{"compound": "AgGaAl4S8", "space_group": "P-42m", "method": "HSE06 with spin-orbit coupling", "excess of the least direct gap over the band gap by HSE06 with spin-orbit coupling [eV]": 0.23, "narrowing of HSE06's band gap by spin-orbit coupling [eV]": 0.01}